Computed values

We ran r2SCAN+U, quasi-harmonic to first order, at constant pressure, with the electrons' part, if any on F6H2MnNi (space group P21/c, #14) and found that its heat capacity at constant pressure at 300 K (r2SCAN+U) is 179 J/(mol K).
When B2MnO4 (space group I-4, #82) is calculated with r2SCAN+U, quasi-harmonic to first order, at constant pressure, the heat capacity at constant pressure at 300 K (r2SCAN+U) is 98.0 J/(mol K).